Computed values

Within DFT (r2SCAN), La4IrAg3 (P4/mmm, #123) is found to have an average imaginary part of the interband relative permittivity (800–2500 nm) of 31.